Calculated properties

At the DFT (r2SCAN) level, Nb2CS MAX phase [P63/mmc, No. 194] shows a total spin moment per formula unit of 0.00 μB.

According to optB88-vdW, monoclinic thorium tritelluride [P21/m, No. 11] has a total spin moment per formula unit of 0.00 μB.